According to DFT (PBEsol), Sn2CdPbTe4 in Pmmm has a cell volume V (Z = 1) of 244.6 Å³.
According to LAK, Ba2ScFeO6 in Fm-3m (remark: not the ground state) has a cell volume V of 529.9 Å³ and a number of atoms in the cell of 40.
At the MACE-MPA-0 (machine-learned potential) level, ZrHfO4 in C2/m shows a cell volume V (24 atoms) of 267.9 Å³.
At the PET-OMat-S (machine-learned potential) level, Fe3Se4 in P63/m shows a cell volume V (14 atoms) of 259.0 Å³ and a volume per atom of 18.50 Å³.
According to r2SCAN meta-GGA, Li2NaSb in R3m has a cell volume V (hexagonal axes, Z = 3) of 300.1 Å³ and a volume per atom of 25.01 Å³.
At the DFT (PBEsol) level, OsFe2B3 in R32 shows a cell volume V (hexagonal axes, Z = 3) of 158.2 Å³.
According to PET-OMAD-S (machine-learned potential), Mg4S3Te in R3m has a cell volume V (hexagonal axes) of 598.2 Å³ and a number of formula units Z of 3.
At the SevenNet-l3i5 (machine-learned potential) level, La2Ni2GaAs in P-6m2 shows a cell volume V (Z = 1) of 126.9 Å³.
At the DFT (PBEsol) level, SnGe2SiSe7S in P1 shows a cell volume V of 325.0 Å³, a number of formula units Z of 1 and a volume per atom of 27.09 Å³.
According to MEAM (force field), AlN in P42/mnm (remark: doubtful: it relaxed to a cell whose proportions differ from the given one's by over 8%) has a cell volume V (8 atoms) of 86.66 Å³.
At the HSE06 hybrid DFT level, SnTiPb2O6 in Pmm2 shows a cell volume V of 132.3 Å³ and a number of formula units Z of 1.
According to r2SCAN+D3(BJ)-ATM+SOC, PdNb in P4/mmm has a cell volume V (Z = 1) of 31.92 Å³.
At the r2SCAN meta-GGA level, BiIn7Mg4 in C2/m shows a cell volume V of 597.8 Å³, a number of formula units Z of 2 and a volume per atom of 24.91 Å³.
According to DFT (PBEsol), TiGe in Pnma has a cell volume V (8 atoms) of 124.9 Å³ and a volume per atom of 15.61 Å³.
According to r2SCAN meta-GGA, AlGaCu2OSe3 in P1 has a cell volume V (Z = 1) of 148.8 Å³ and a volume per atom of 18.59 Å³.
According to DFT (PBEsol), Ca2KRbP2 in P4mm has a cell volume V of 187.6 Å³ and a number of formula units Z of 1.
According to HISS, D019 Co3W (remark: doubtful: the run may have ended in a false, metastable or unconverged electronic or spin state) has a cell volume V of 105.4 Å³ and a number of formula units Z of 2.
According to r2SCAN meta-GGA, Zn3S2Te in I-4m2 has a cell volume V (Z = 2) of 267.9 Å³.
According to r2SCAN meta-GGA, SnBaGe in P-3m1 has a cell volume V (Z = 2) of 191.5 Å³ and a volume per atom of 31.92 Å³.
According to BEEF-vdW, CoW2Ta in Fm-3m (remark: not the ground state) has a cell volume V (16 atoms) of 248.0 Å³ and a volume per atom of 15.50 Å³.
According to r2SCAN meta-GGA, PdNa2H6 in Fm-3m has a cell volume V of 384.1 Å³ and a number of formula units Z of 4.
At the DFT (PBEsol) level, NiPd2Fe in P2/m shows a cell volume V (4 atoms) of 52.21 Å³.
According to MACE-MPA-0 (machine-learned potential), CuCo3LaC in P6/mmm has a cell volume V of 154.3 Å³, a number of formula units Z of 2 and a volume per atom of 12.86 Å³.
At the HSE06 hybrid DFT level, MoCaO4 in P21/c shows a cell volume V (Z = 4) of 795.8 Å³.
According to HSE06 hybrid DFT, NbLu2LiO6 in R3 has a cell volume V (hexagonal axes, Z = 3) of 385.6 Å³ and a volume per atom of 12.85 Å³.
According to r2SCAN meta-GGA, VBi6O12 in R-3 has a cell volume V (hexagonal axes, 57 atoms) of 837.3 Å³.
At the optB86b-vdW level, AlGaHf in Imma shows a cell volume V of 201.1 Å³ and a number of atoms in the cell of 12.
At the r2SCAN meta-GGA level, monoclinic TaInO4 shows a cell volume V (Z = 2) of 145.1 Å³ and a volume per atom of 12.09 Å³.
According to AM05, Hg6SSe5 in P3m1 has a cell volume V of 337.8 Å³ and a number of formula units Z of 1.
At the rev-vdW-DF2 level, Sr2AgSn3 in Cm shows a cell volume V of 359.3 Å³, a number of formula units Z of 2 and a volume per atom of 29.95 Å³.
According to DFT-LDA, Ag3PS4 in Pmn21 has a cell volume V of 317.5 Å³ and a number of formula units Z of 2.
At the HSE06+D3 level, Nb2C in Pnma shows a cell volume V of 160.2 Å³, a number of formula units Z of 4 and a volume per atom of 13.35 Å³.